DFT results

K2BiPaO6 (F-43m) by r2SCAN (remark: the crystal is unstable) => O2 release energy 1.07 eV per molecule